Computed values

monoclinic PtAg$_3$ (C2/m) by PET-MAD-S 1.6 (machine-learned potential) => volume of the unit cell (8 atoms) 133.9 Å³
hexagonal MgMnCo$_3$Ge (P6$_3$mc) by r2SCAN+rVV10 => volume of the unit cell 157.2 Å³, number of atoms in the cell 12
triclinic C$_{16}$H$_{23}$N$_3$O$_6$ (P1) by r2SCAN+rVV10 => cell volume V 402.2 Å³, number of formula units Z 1
hexagonal Pt$_2$Si$_3$ (P6$_3$/mmc) by PET-OMAD-S (machine-learned potential) => cell volume (10 atoms) 158.0 Å³, volume per atom 15.80 Å³
WHfS2Se2 (Pm) by PBE+D3(BJ) => unit cell volume (12 atoms) 246.1 Å³, volume per atom 20.51 Å³
orthorhombic Er$_5$Pd$_2$Au (Pnma) by DFT-r2SCAN => unit cell volume (32 atoms) 777.6 Å³
monoclinic Rb$_5$KO$_3$ (P2/m) by r2SCAN+rVV10 => conventional cell volume (18 atoms) 438.5 Å³
orthorhombic VFe$_7$B$_4$ (Cmm2) by DFT-PBEsol => cell volume (24 atoms) 208.2 Å³
rhombohedral PtNi$_3$Si$_4$ (R3) by DFT-PBEsol => unit cell volume (hexagonal axes, Z = 3) 291.0 Å³, volume per atom 12.13 Å³
orthorhombic SrCuOTe (Cmcm) by DFT-PBE (remark: doubtful: it relaxed to a cell whose proportions differ from the given one's by over 8%) => unit cell volume (16 atoms) 404.0 Å³
hexagonal Zr$_2$MnFe$_3$ (P6$_3$/mmc) by DFT-r2SCAN => cell volume V (12 atoms) 183.1 Å³
monoclinic Mg$_2$TaN$_3$ (C2/c) by mBEEF => unit cell volume (24 atoms) 290.6 Å³, volume per atom 12.11 Å³
monoclinic Ni$_2$InSb (P2$_1$) by PET-OMat-S (machine-learned potential) (remark: doubtful: it relaxed to a cell whose proportions differ from the given one's by over 8%) => volume of the conventional unit cell (Z = 2) 134.6 Å³
tetragonal LaThC (P4/nmm) by r2SCAN+rVV10 => cell volume V (6 atoms) 152.1 Å³
trigonal ZrTaSnS$_6$ (P3m1) by rVV10 => unit cell volume 199.4 Å³, number of formula units Z 1
orthorhombic TiPtSi$_2$ (Pmmm) by PET-OMAD-S (machine-learned potential) (remark: doubtful: it relaxed to a cell whose proportions differ from the given one's by over 8%) => unit cell volume 55.06 Å³, number of formula units Z 1
monoclinic arsenic telluride (As$_2$Te$_3$) (P2$_1$/c) by r2SCAN+rVV10 => volume of the conventional unit cell (Z = 4) 616.8 Å³
baddeleyite-type scandium oxyfluoride by DFT-r2SCAN => unit cell volume 137.2 Å³, number of atoms in the cell 12
triclinic CdHg$_3$Zn$_2$Te$_6$ (P1) by DFT-PBEsol => unit cell volume 384.4 Å³, number of atoms in the cell 12, volume per atom 32.03 Å³
hexagonal GdBC (P-6m2) by DFT-PBE => unit cell volume 32.67 Å³, number of formula units Z 1, volume per atom 10.89 Å³
trigonal Sn$_3$SeTe$_2$ (P-3m1) by PET-OMAD-S (machine-learned potential) => volume of the conventional unit cell 176.0 Å³, number of atoms in the cell 6
EuIr2Si2 (I4/mmm) by HSEsol => cell volume 168.1 Å³, number of formula units Z 2
MgCu2-type lanthanum dialuminide by MS2 => unit cell volume (Z = 8) 527.0 Å³
orthorhombic NiSn (Cmcm) by DFT-r2SCAN => cell volume V 129.2 Å³, number of formula units Z 4